At the HSE06 hybrid DFT level, C at the N position (C_N) in rhombohedral SrCaNF (space group R3m) shows a (1+/0) thermodynamic transition level above the valence band edge of 1.20 eV, a (1+/0) thermodynamic transition level below the conduction band edge of 1.65 eV, a (0/1-) thermodynamic transition level above the valence band edge of 1.98 eV and a (0/1-) thermodynamic transition level below the conduction band edge of 0.87 eV.

According to HSE06 hybrid DFT, CsTe2O6 (space group R-3m) has a net spin moment of 0.00 μB per atom.

At the r2SCAN meta-GGA level, tetragonal ordered SrMg0.2Zn0.8 (space group P4/mmm) shows a G of 17.3 GPa, an E of 42.4 GPa, a negative ratio of transverse to axial strain of 0.23, a mass density of 3.92 g/cm^3, a B of 26.1 GPa and an elastic anisotropy (universal index) of 0.35.

According to DFT (PBEsol), orthorhombic Ti2W10Al3Cu (space group Fmm2) has an electronic DOS in a window of about ±0.4 eV centered on the Fermi energy of 0.788 states/eV per atom.

At the r²SCAN+rVV10 level, CsAgThS3 (space group Cmcm) shows an electron band mass of 1.40 m0.

According to r2SCAN meta-GGA, monoclinic NaP2 (space group C2/m) (T/K = 600) has a single-grain lattice thermal conductivity κl (a axis, 100 nm grain) of 0.62 W/m-K, an intragrain lattice thermal conductivity along b for a grain size of 100 nm of 2.7 W/m-K and a c-axis κph within one 100 nm crystallite of 0.72 W/m-K.

At the HSE06 + spin-orbit coupling level, n-type carriers in dilithium 4,4'-biphenyldicarboxylate (C14H8Li2O4) shows a maximum S²σ/τ at 300 K of 10 ×10¹⁰ W/(m K² s), a maximum S²σ/τ at 600 K of 15 ×10¹⁰ W/(m K² s) and a maximum S²σ/τ at 900 K of 16 ×10¹⁰ W/(m K² s).

At the r2SCAN meta-GGA level, the (011) surface of BiCu3S3 (space group P212121) (ending in S over Cu and S, from the bulk band edges) shows a surface ionization energy of 5.07 eV. Measurements on BiCu3S3 (P212121) find a surface ionisation energy of 4.98 eV (XPS).

According to r2SCAN meta-GGA, rhombohedral MgHf2C (space group R-3m) has an abs(CQ) for Hf of 1323 MHz, a highest nuclear quadrupole resonance frequency of hafnium of 283 MHz, a Vzz(C) of 0.19 ×10²¹ V/m² and a C-site field-gradient asymmetry parameter of 0.00.

At the r2SCAN meta-GGA level, a neutral vacant Er site (Va_Er) in tetragonal ErCo2Si2 (space group I4/mmm) (under erbium-rich conditions) shows an unrelaxed E_form of 4.84 eV and a change in total magnetization ΔM (4f moments not counted) of 0.0 μB.

At the r2SCAN meta-GGA level, Ca2Ni4Ga3Si (space group P-4m2) shows a product of resistivity and electron mean free path along the least favourable axis of 24.9 ×10⁻¹⁶ Ω m² and a current spin polarization of 18 %.

According to r2SCAN meta-GGA, tetragonal Rh2CuAl (space group P4/mmm) has an E_f of -0.57 eV per atom.